Crystal, Symmetry, Case, measured, Functional, Remark, Result
Cu3SrS3, #148, -, -, r²SCAN, -, "electrons per atom (filled shells, Cu 3d) 9.7; band centre from the Fermi level (filled shells, Cu 3d) -2.18 eV; electrons per atom (filled shells, S 3p) 5.1; band centre from the Fermi level (filled shells, S 3p) -3.66 eV"
CuRu2P4O14, #2, evaluated at temperature T = 300 K, -, r²SCAN, -, frequency below which heat is carried in 100 nm grains (50%) 84 cm-1; frequency below which heat is carried in 100 nm grains (90%) 233 cm-1
InZnCsCl4, #11, -, -, r2SCAN+rVV10, -, elastic constant (C44) 2.9 GPa; elastic constant (C55) 5.4 GPa; elastic constant (C66) 2.9 GPa; elastic constant (C15) 2.0 GPa; elastic constant (C25) 0.3 GPa; elastic constant (C35) -1.3 GPa
TiZrBa2O6, #225, manganese-on-zirconium substitution, -, HSE, -, transition level above valence band (+3/+1) 0.68 eV; transition level below conduction band (+3/+1) 3.19 eV; transition level above valence band (+1/0) 0.74 eV; transition level below conduction band (+1/0) 3.13 eV; transition level above valence band (0/-1) 1.64 eV; transition level below conduction band (0/-1) 2.22 eV
orthorhombic WTe2 (001) on a rhombohedral LaSb5O12 (10-11) substrate, -, -, -, r2SCAN+rVV10, this method failed a lab check: work of separation, work of separation 0.349 J/m²
Sc3GaO, Pmmm, -, -, r2SCAN+D3(BJ)-ATM, -, calculated band gap 0.00 eV
hexagonal tricobalt nitride, -, -, -, r²SCAN, doubtful, volume 9.5 Å³/atom
K2NiF4-type Ba2ZrS4 (001)/M-GdNbO4 (110), -, -, -, r2SCAN+rVV10 with HSE06 band edges, 4f levels left out, valence offset (film less substrate) 1.83 eV; conduction offset (film less substrate) -1.99 eV
InGaAs (In content 75%)/InGaP (In content 68.75%) interface grown on InP(001), -, -, -, HSE06 + SOC, -, electron barrier from the first layer into the second 0.505 eV; hole barrier from the first layer into the second 0.376 eV; calculated first layer's gap 0.448 eV; calculated second layer's gap 1.329 eV
Al7Ga8Ag16SbTe32, #82, -, -, GGA-PBEsol, -, formation energy -0.23 eV/atom
AlYBa2O5, #14, -, -, r²SCAN, -, gap slope with pressure 103 meV/GPa; calculated gap slope with log volume -8.22 eV; calculated least direct gap slope with log volume -8.54 eV; hydrostatic bulk modulus 79.4 GPa
Ag3Al5, P3m1, "Zn substituting for Ag (site 2 of 6), 5.56% Zn", -, r²SCAN, -, density of states within about 0.4 eV of the Fermi level 0.335 states/eV per atom
InSnTe, R-3m, -, -, HSE06 + SOC, -, undoped Seebeck coefficient (300 K) -142 μV/K; undoped Seebeck coefficient (600 K) -100 μV/K; undoped Seebeck coefficient (900 K) -90 μV/K
Rh(111) on Hf-ended HfB2(0001) (aluminium diboride structure), -, -, -, r2SCAN+rVV10, this method failed its lab check, work of separation 6.16 J/m²; work of adhesion (at most twice the metal's surface energy) 5.34 J/m²; contact angle 0 degrees
Cd2ZnSe2S, Cmc21, "F on S's site, in the growth that favours it most", -, r2SCAN+rVV10 with HSE06 band edges, -, formation energy with Fermi level at valence band top (charge +1) -0.40 eV; formation energy with Fermi level at valence band top (charge 0) 1.54 eV; formation energy with Fermi level at valence band top (charge -1) 3.12 eV
FeCrP, #11, -, -, r²SCAN, -, formation energy -0.46 eV/atom
"tetragonal ZnSnAs2 (101)/tetragonal ZnGeAs2 (101), coincidence cell 2", -, -, -, r2SCAN+rVV10, not checked against measurements, valence offset (film less substrate) 0.01 eV; conduction offset (film less substrate) -0.31 eV
Ni3B, Pnma, -, density 8.17 g/cm³ (298 K), r²SCAN, -, density 8.49 g/cm³; energy above competing phases -13 meV/atom; cohesive energy 5.25 eV/atom; states at Fermi level 0.65 per eV per atom
Ba2ZnBiSb, Cmc21, -, -, HSE06 + SOC, -, "undoped Seebeck coefficient (a, 300 K) 126 μV/K; undoped Seebeck coefficient (a, 600 K) 60 μV/K; undoped Seebeck coefficient (b, 600 K) -115 μV/K; undoped Seebeck coefficient (b, 900 K) -28 μV/K"
tetragonal BaHI (001)/cubic BaSnO3 (100), -, -, -, r2SCAN+rVV10 with HSE06 band edges, -, valence offset (film less substrate) 0.582 eV; conduction offset (film less substrate) 1.49 eV
AgPd2Y, #123, -, -, r²SCAN, -, shear modulus 29.5 GPa; Young's modulus 81.7 GPa; Poisson ratio 0.38; density 9.50 g/cm³; hydrostatic bulk modulus 118 GPa; universal anisotropy index 0.15
RbClO4 (rubidium perchlorate), #164, "(11-20) slab, atoms: as cut", -, r2SCAN+rVV10, -, surface semilocal ionisation energy 7.74 eV; surface semilocal electron affinity 1.26 eV
rhombohedral gadolinium chromium borate, -, -, -, r2SCAN+U, -, bulk over shear modulus 2.60; longitudinal sound speed 7.90 km/s; transverse sound speed 3.98 km/s; mean sound speed 4.46 km/s; Debye temperature 622 K; minimum lattice thermal conductivity 1.9 W/(m K)
Nb2Sc2O7, #12, -, -, GGA-PBEsol, -, volume 13.6 Å³/atom